With r2SCAN+rVV10, we obtain for 2H-AgCoO2 [P63/mmc] a unit-cell volume (8 atoms) of 86.00 Å³.
Calculations on FeIn3Ti2O10 (iron indium titanium oxide) [#4] with r2SCAN+U yield a unit-cell volume (Z = 2) of 365.8 Å³.
Calculations on Ba2GaO4 [I4/mmm] with DFT-PBEsol yield a unit-cell volume of 209.2 Å³ and a number of atoms in the cell of 14.
Calculations on InGaAl4N6 [Cm] with PET-OMat-S (machine-learned potential) yield a unit-cell volume (24 atoms) of 279.2 Å³ and a volume per atom of 11.63 Å³.
Calculations on AlB3N4 [#25] with GFN1-xTB (tight binding) (remark: doubtful: it relaxed to a cell whose proportions differ from the given one's by over 8%) yield a unit-cell volume of 92.13 Å³ and a number of formula units Z of 1.
With DFT-r2SCAN, we obtain for the Mn-Au compound MnAu [#31] a unit-cell volume of 326.2 Å³ and a number of formula units Z of 10.
Calculations on Cu3Si (copper silicide) [#225] with DFT-PBE yield a unit-cell volume of 196.3 Å³ and a number of formula units Z of 4.
With DFT-r2SCAN, we obtain for the Ni-Zn-In compound Ni8Zn2In [#12] a unit-cell volume of 256.5 Å³ and a number of formula units Z of 2.
With DFT-r2SCAN, we obtain for Au3SbSe4 [P-43m] a unit-cell volume of 188.3 Å³ and a number of formula units Z of 1.
Calculations on TiIrGe (titanium iridium germanide) [#62] with DFT-r2SCAN yield a unit-cell volume (Z = 4) of 182.8 Å³.
Calculations on La2Ag3Au3Al4 [Amm2] with MACE-MPA-0 (machine-learned potential) yield a unit-cell volume of 486.0 Å³, a number of atoms in the cell of 24 and a volume per atom of 20.25 Å³.
With PET-MAD-S 1.6 (machine-learned potential), we obtain for ordered Ba0.5Sr0.5Cu [#123] a unit-cell volume of 112.1 Å³ and a number of atoms in the cell of 4.
With EAM (force field), we obtain for Ti [#225] a unit-cell volume (4 atoms) of 71.69 Å³.
With DFT-r2SCAN, we obtain for Nb3HfCN3 [P4mm] a unit-cell volume (8 atoms) of 88.87 Å³ and a volume per atom of 11.11 Å³.
With MS1, we obtain for BaSnHf2O6 (barium tin hafnium oxide) [#225] a unit-cell volume (40 atoms) of 567.9 Å³.
With DFT (LDA), we obtain for As2B3InN2 [#160] a unit-cell volume (hexagonal axes, Z = 3) of 287.2 Å³.
With DFT-r2SCAN, we obtain for HgTl5Te2 [I4/mcm] a unit-cell volume (32 atoms) of 1046 Å³.
With revPBE, we obtain for Ba4Cu3Ge20 clathrate a unit-cell volume of 1292 Å³ and a number of atoms in the cell of 54.
With PET-MAD-S 1.6 (machine-learned potential), we obtain for the Au-Sn compound AuSn [#70] a unit-cell volume (32 atoms) of 725.8 Å³.
With RPBE, we obtain for cubic CdS [#216] a unit-cell volume (8 atoms) of 219.1 Å³ and a volume per atom of 27.39 Å³.
With DFT-PBEsol, we obtain for L12 PtAu3 [Pm-3m] a unit-cell volume (Z = 1) of 65.64 Å³.
With SOGGA, we obtain for Hf2NbVN4 [Cm] a unit-cell volume of 168.1 Å³ and a number of atoms in the cell of 16.
Calculations on Mo2Se2Te4W [#187] with r2SCAN+rVV10 yield a unit-cell volume (9 atoms) of 222.0 Å³.
With DFT-r2SCAN, we obtain for wurtzite SeZn a unit-cell volume (4 atoms) of 91.02 Å³ and a volume per atom of 22.76 Å³.